[r2SCAN+rVV10] Ba2PtAgN [P4/mmm]: ρλ along the worst axis = 28.9 ×10⁻¹⁶ Ω m²
[r²SCAN] BaNb7O9 [P4/mmm]: shear modulus G = 131 GPa, elastic modulus = 328 GPa